Computed values

[DD-RSH-CAM] orthorhombic thallium indium bromide (TlIn3Br4) in Cmmm: calculated smallest direct gap = 2.093 eV
[mBEEF] orthorhombic barium calcium magnesium antimonide (BaCaMg4Sb4) in Cmme: calculated smallest direct gap = 0.707 eV
[GGA-PBEsol] trigonal potassium iridium selenide (KIrSe2) in P-3m1: calculated smallest direct gap = 1.104 eV
[r²SCAN] monoclinic InAl2P2As in Cm, at the lattice parameters of InAl2P2Sb: calculated smallest direct gap = 1.767 eV
[r²SCAN0] trigonal cadmium monosulfide in P3m1: calculated smallest direct gap = 3.057 eV [measured: CdS (P63mc): band gap = 2.42 eV (bulk)]
[HSE] Al5PSb4 in I-4, at 1.5 GPa: calculated smallest direct gap = 2.119 eV, mh* (harmonic average over directions) = 0.260 mₑ
[HSE06+D3(BJ)] rhombohedral CB4Cl6O in R3m, at 1.5 gigapascals: calculated smallest direct gap = 5.315 eV
[HSEsol] monoclinic potassium indium iodide (K3In2I5) in C2/m, at the lattice parameters of Tl3In2I5: calculated smallest direct gap = 3.057 eV
[HLE16] rhombohedral GaAlPAs in R3m, -3% strain applied along the [0001] axis: calculated smallest direct gap = 1.553 eV
[HSE] rhombohedral tin zirconium chloride (SnZrCl6) in R-3: calculated smallest direct gap = 3.365 eV
[WC] orthorhombic barium zinc oxide in Cmcm: calculated smallest direct gap = 2.152 eV
[HSE] tetragonal lithium magnesium tin telluride (Li2MgSnTe4) in I-4: calculated smallest direct gap = 2.214 eV, mh* (harmonic average over directions) = 0.457 mₑ
[HSE] cubic lithium hexahydridoplatinate(IV) in Fm-3m: calculated smallest direct gap = 5.630 eV
[HSE] monoclinic strontium barium oxide (SrBaO4) in C2/m: calculated smallest direct gap = 4.101 eV
[HSE] orthorhombic YAuOS in Cmme: calculated smallest direct gap = 1.180 eV
[GLLB-SC] orthorhombic Cd3GeS3Te in Amm2, (001) plane strained biaxially by -4.5%: calculated smallest direct gap = 2.075 eV
[HSE] tetragonal cadmium zinc oxide (CdZn4O5) in I4/mmm, (001) plane strained biaxially by -2%: calculated smallest direct gap = 3.354 eV
[HSE] SnHgSe2 in P63mc: calculated smallest direct gap = 1.218 eV
[DFT-LDA] monoclinic GaAl3PSb3 in Pm, at the lattice parameters of GaAl3PAs3 (remark: doubtful: the gap is so narrow that the bands may be crossed or inverted): calculated smallest direct gap = 0.317 eV
[vdW-DF-cx] SrCa3Po4 in Pm-3m, +0.5% biaxial strain in the (110) plane: calculated smallest direct gap = 1.737 eV
[HSE] tetragonal perovskite lead(II) titanate, +1.5% strain applied along the [110] axis: calculated smallest direct gap = 3.545 eV
[HSE] monoclinic CaPb3Ge2O8 in C2, +0.5% strain applied along the [010] axis: calculated smallest direct gap = 4.093 eV, mh* (harmonic average over directions) = 1.468 mₑ, elastic strain energy = 0.110 meV atom⁻¹, axial stress under uniaxial loading (tensile positive) = 0.458 GPa
[r²SCAN] trigonal Sr3Sc3Ge2NbO14 in P321: calculated smallest direct gap = 4.360 eV
[GW (G₀W₀@r²SCAN)] monoclinic C6H9N3S2 in P21, at 1 gigapascals: calculated smallest direct gap = 3.734 eV
[PBE0] α-trilithium nitride, (0001) plane strained biaxially by +2.4%: calculated smallest direct gap = 2.820 eV
[PBEsol+D3(BJ)] LiLaNI in R3m: calculated smallest direct gap = 2.165 eV
[GGA-PBEsol] Pb2MgSnTe4 in R3m: calculated smallest direct gap = 0.468 eV
[HSE] monoclinic lanthanum silver selenide (LaAg5Se4) in C2/m, (100) plane strained biaxially by +0.8%: calculated smallest direct gap = 0.623 eV
[B1WC] Ra2LaSbO6 in R-3, on the lattice of Ra2LaBiO6: calculated smallest direct gap = 4.797 eV
[HSE12] cubic SiN2 in Pa-3, +2.4% strain applied along the [001] axis: calculated smallest direct gap = 7.692 eV
[HISS] monoclinic yttrium scandium nitride (Y5ScN6) in C2/m: calculated smallest direct gap = 2.164 eV
[rVV10] Hg3GeS4 in P1 (remark: doubtful): calculated smallest direct gap = 1.624 eV